formula  space group  functional  remark  total magnetic moment [μB/formula unit]
cubic Ru$_{3}$Al  Fm$\bar{3}$m, #225  revTPSS  another spin order may be lower  1.32
monoclinic BaSrAt$_{4}$  Pm, #6  r²SCAN+rVV10  -  0.00
rhombohedral Ag$_{3}$RuO$_{3}$F$_{3}$  R3, #146  r2SCAN meta-GGA  -  2.0
orthorhombic FeCo$_{2}$As$_{3}$  Pnma, #62  r2SCAN meta-GGA  -  0.55
tetragonal La$_{5}$PTe$_{4}$  I4/mmm, #139  r²SCAN+rVV10  -  0.00
triclinic ScMoO$_{3}$  P$\bar{1}$, #2  r2SCAN meta-GGA  -  0.00
double perovskite Cs$_{2}$InSbCl$_{6}$  -  rev-vdW-DF2  -  0.00
Ag3Co  Imm2  WC  another spin order may be lower  1.70
Li2AgMg2In3S8  P-4  r2SCAN meta-GGA  -  0.00
cubic PoTeSe  P2$_{1}$3, #198  rev-vdW-DF2  -  0.00
B2 FeCo  -  r2SCAN meta-GGA  -  4.82
CrAsS4  C2/m  HSE06 hybrid DFT  other calculations of this phase find no net moment  2.81
cubic table salt  F$\bar{4}$3m, #216  r²SCAN+rVV10  -  0.00
monoclinic Cu$_{4}$MnTe$_{4}$  C2/m, #12  r2SCAN meta-GGA  the magnetic order is undecided  4.13
Al1 B2 Bi1 O6  R-3, #148  HSEsol  -  0.00
tetragonal KCu$_{4}$TeS$_{2}$  P4/mmm, #123  r2SCAN meta-GGA  -  0.00
orthorhombic U$_{2}$O$_{2}$Cl$_{5}$  Cmmm, #65  HSE06+SOC  other calculations of this phase find no net moment  2.50
tetragonal CsPt$_{4}$Al$_{4}$  I4/m, #87  r2SCAN meta-GGA  -  0.00
cubic Zr$_{2}$TiN$_{4}$  Fd$\bar{3}$m, #227  r2SCAN meta-GGA  -  0.00
Cs2FeVF6  Fm-3m  r²SCAN+U  the magnetic order is undecided  7.0
AgNiF4  P21/c  r2SCAN meta-GGA  other calculations of this phase find no net moment  1.00
orthorhombic Mg$_{2}$VN$_{3}$  Cmc2$_{1}$, #36  r2SCAN meta-GGA  -  0.00
La2BiO2  I4/mmm  r²SCAN+rVV10  -  0.00
orthorhombic Rb$_{2}$AgPS$_{4}$  Ibam, #72  r²SCAN+rVV10  -  0.00